Computed values

C8H20Cl4O6Tc in Fdd2 | r2SCAN+rVV10 | magnetisation μ0M 0.088 T